According to r2SCAN+rVV10, Al0.5Si0.5O1.295N0.304 glass (remark: a learned potential made the glass; this method failed its lab check; its conductivities tend to be low) has a κ_AF at room temperature of 1.15 W/(m·K) and a 300 K thermal diffusivity of 0.538 mm²/s.
At the r2SCAN+rVV10 level, amorphous Ge28Sb5Se43Te24 (remark: a learned potential made the glass; this method failed its lab check; its conductivities tend to be low) shows a κ_AF at room temperature of 0.138 W/(m·K) and a 300 K thermal diffusivity of 0.110 mm²/s.
At the r2SCAN+rVV10 level, As34Se32S34 glass (remark: a learned potential made the glass; this method failed its lab check; its conductivities tend to be low) shows a κ_AF at room temperature of 0.155 W/(m·K) and a 300 K thermal diffusivity of 0.112 mm²/s.